orthorhombic Ga2S3 (Imm2, #44) was studied in r2SCAN, where its computed least direct gap equals 2.07 eV. In the lab, Ga2S3 (Cc) shows a band gap of 2.8 eV.